Calculated properties

formula  space group  functional  remark  result
UIrAl  P-62m, hexagonal  GGA-PBEsol  -  volume of the unit cell 163.3 Å³; number of formula units Z 3
Bi2S2Se  Immm, orthorhombic  LDA  -  volume of the unit cell (Z = 2) 285.6 Å³; volume per atom 28.56 Å³
A15 Cr3Ir  -  GGA-PBE  -  volume of the unit cell 101.8 Å³; number of atoms in the cell 8; volume per atom 12.73 Å³
Ga3Al2As2Sb3  Imm2  GGA-PBEsol  -  volume of the unit cell (20 atoms) 524.9 Å³
K3AlNb2O8  P-3m1  r²SCAN  -  volume of the unit cell 210.4 Å³; number of formula units Z 1
Pt3AgGa2  P4/mmm, tetragonal  GAM  doubtful: it relaxed to a cell whose proportions differ from the given one's by over 8%  volume of the unit cell (6 atoms) 95.01 Å³
rock-salt potassium fluoride  -  PBEsol+D3  -  volume of the unit cell (8 atoms) 146.2 Å³
TiSnPtSe6  P3m1, trigonal  rVV10  -  volume of the unit cell (9 atoms) 215.4 Å³